- IrCoSi (P4/nmm): r2SCAN-L volume of the unit cell 74.19 Å³, number of formula units Z 2, volume per atom 12.37 Å³
- TiSrO₃ (No. 148): MS-B86bl volume of the unit cell (hexagonal axes, 30 atoms) 409.7 Å³
- W₃Ta (No. 71): mBEEF volume of the unit cell (8 atoms) 126.4 Å³
- LaSc4InN6 (C2/m): r2SCAN meta-GGA volume of the unit cell (Z = 2) 309.8 Å³
- Ga₃InAsSb₃ (No. 38): BEEF-vdW volume of the unit cell 488.8 Å³, number of formula units Z 2
- NiTaGe (No. 189): optPBE-vdW volume of the unit cell (9 atoms) 130.8 Å³, volume per atom 14.53 Å³
- ZnCo₂Si₂ (No. 127): r2SCAN meta-GGA volume of the unit cell 114.4 Å³, number of atoms in the cell 10
- BiNd₂O₂ (No. 139): HSE06 hybrid DFT volume of the unit cell (Z = 2) 228.4 Å³